Simulation summary

Formula	Space group	Functional	Optical absorption edge at 1 μm⁻¹ (direct transitions only) [eV]	Calculated onset energy in excess of the band gap E_g [eV]	Optical absorption edge at 10 μm⁻¹ (direct transitions only) [eV]	Direct contribution to the absorption coefficient at 589 nm [per μm]	Limiting efficiency of a 0.5-micrometre-thick solar cell based on the direct absorption spectrum [%]
K3GaS3	No. 12	r²SCAN+rVV10 shifted to the HSE06 gap	4.13	0.28	4.63	0.00	0.0